DFT results

r2SCAN gives α-SrSi2 a compression modulus of 63 GPa. Measurements on it find a bulk modulus of 50.3 GPa (SrSi2 type). r2SCAN gives the (11-20) face of Sn3Co2Te3 in R-3, No. 148 (terminated by a half-occupied layer of Te, with 2 Sn beneath) a WF of 4.7 eV. r2SCAN predicts that Hg2Mg3STe4 in R3m, No. 160 (remark: without LO-TO splitting) has a maximum zone-center phonon frequency (no LO-TO splitting) of 292 1/cm. r2SCAN+rVV10 predicts that LiICl6 in C2/m, No. 12 has a ⟨q_Bader⟩(Li) of 0.91 e, a ⟨q_Bader⟩(I) of 1.81 e and a ⟨q_Bader⟩(Cl) of -0.45 e. r2SCAN+U gives paramontroseite VO2 a site-resolved magnetic moment (V) of 0.80 μB. r2SCAN+rVV10 gives Ac6ZnSi2S14 in P3 an E above hull of 0.0 meV/atom, a cohesion energy of 5.39 eV atom⁻¹, a mass density of 5.52 g/cc and a heat of formation with spin-orbit effects included of -2.016 eV atom⁻¹. HSE06 predicts that Rh2SrO6 in P-31m, No. 162 has a high-frequency dielectric constant ε∞ of 13.0, a RI of 3.60, an optical birefringence of 2.042, an electronic zero-frequency reflectivity R(0) of 0.320 and an electronic polarisability of 23.7 Å³ per formula unit. r2SCAN+rVV10 predicts that CuRhSrBa in R3m, No. 160 has a ⟨q_Bader⟩(Ba) of 0.89 e, a ⟨q_Bader⟩(Sr) of 0.87 e, a ⟨q_Bader⟩(Rh) of -1.25 e and a ⟨q_Bader⟩(Cu) of -0.51 e. r2SCAN+rVV10 gives C10H7Cl2NO in P-1, No. 2 a me* of 10.00 m_e. r2SCAN+rVV10 gives NpCdCsTe3 in Cmcm, No. 63 a Np-site μ_spin magnitude (incl. SOC) of 3.73 μB and a net spin moment μS from a spin-orbit calculation of 3.88 μB per formula unit. r2SCAN gives TiNH in F-43m (remark: doubtful) a minimum optical phonon frequency ω_min at the Γ point (imaginary modes negative) of -60.81 1/cm. r2SCAN + spin-orbit coupling gives tavorite-type LiTiO5P a spin splitting of the valence band of 0.00 meV, a spin-splitting parameter α of the valence band of 0.00 eV Å, a spin splitting of the conduction band of 0.00 meV and a conduction band spin splitting parameter αc of 0.00 eV Å. r2SCAN gives Sc2SrO4 in Cmcm, No. 63 a Sr root mean square displacement (1D RMSD) at 298 K of 0.072 Å, a Sc root mean square displacement (1D RMSD) at 298 K of 0.065 Å and an O root mean square displacement (1D RMSD) at 298 K of 0.073 Å. optB88-vdW predicts that IrZrSi in Pnma, No. 62 (remark: doubtful: it includes the strain energy of another functional's geometry) has an E_form of -1.1 eV atom⁻¹. PET-OMat-S (machine-learned potential) predicts that SrRhAs in P63/mmc has an E_form of -0.8 eV atom⁻¹. r2SCAN+U and HSE06 gives Sr4Fe3MoO12 in P4/mmm (remark: has imaginary modes) a high-frequency dielectric constant ε∞ of 6.77, a RI of 2.60, an optical birefringence of 0.373, an electronic zero-frequency reflectivity R(0) of 0.198, an electronic polarisability of 37.9 Å³ per formula unit and a highest polar longitudinal optical phonon frequency of 761 1/cm. r2SCAN+U gives KMoS2O8 in P-3, No. 147 a volume magnetization μ0M of 0.21 T. r2SCAN gives PdVTi2N in P4/mmm, No. 123 an elastic constant C11 of 379 GPa, an elastic constant C12 of 114 GPa, an elastic constant C13 of 98.8 GPa, an elastic constant C33 of 398 GPa, an elastic constant C44 of 78.0 GPa and an elastic constant C66 of 108 GPa. r2SCAN + spin-orbit coupling gives InSbSe3 in Cmc21 (remark: The undoped crystal's own electrons and holes change the coefficient by 10 μV/K or more up to 10¹⁸ per cm³ at 600 K and up to 10¹⁹ at 900 K, and the second set's often at heavier doping and lower temperature too. Those values, of which some even have their sign reversed, hang on the gap, and on giving electrons and holes the same relaxation time. r2SCAN usually makes a gap too narrow. HSE06 gives these bands a gap of 0.58 eV) a σcc/τ at zero doping and T = 300 K of 0.00056 ×10¹⁸ per Ω m s, a σcc/τ at zero doping and T = 600 K of 0.077 ×10¹⁸ per Ω m s and a σcc/τ at zero doping and T = 900 K of 0.54 ×10¹⁸ per Ω m s. r2SCAN+rVV10 and r2SCAN predicts that Ba2LaAlS5 in Cmc21 has a strongest IR peak position of 205 1/cm, a maximum IR mode intensity of 633 km/mol, a sum of IR intensities of 3801 km/mol and a highest polar longitudinal optical phonon frequency of 504 1/cm. r2SCAN predicts that Au3La2Ca in Cmmm, No. 65 has an avg. Bader vol. (Ca) of 14.7 Å3, an avg. Bader vol. (La) of 22.2 Å3 and an avg. Bader vol. (Au) of 32.1 Å3. r2SCAN+rVV10 predicts that C2/m NbAs2(20-1) on Im-3m W(110) has a W_sep of 3.63 J/m^2, a shortest film–substrate distance of 2.44 Å and a ΔΦ (NbAs2 relative to W) of 0.121 eV. r2SCAN predicts that Fe10Zn6S21 in P1, No. 1 has a modulus of rigidity of 23 GPa and a tensile modulus of 58 GPa. r2SCAN predicts that TcGd6O12 in R-3, No. 148 has a main component Vzz of the EFG tensor at Gd of -25.4 ×10²¹ V/m², a ηQ(Gd) of 0.41, a magnitude of e²qQ/h at the Gd site of 781 MHz, a Gd NQR frequency ν_NQR (highest line) of 401 MHz, a main component Vzz of the EFG tensor at Tc of -12.0 ×10²¹ V/m² and a ηQ(Tc) of 0.00.